First-principles data

| Formula | Symmetry | Functional | Electron DOS effective mass [mₑ] | CB effective density of states at 300 K [per cm³] | gap to the next-higher conduction band [eV] | Effective hole mass [mₑ] | Effective hole mass for density of states calculations [mₑ] | N_V (300 K) [per cm³] |
|---|---|---|---|---|---|---|---|---|
| Na2(HPO3F)2·5H2O | C2/c | r2SCAN+rVV10 | 0.55 | 1e+19 | 1.07 | 16 | 14 | 1.3e+21 |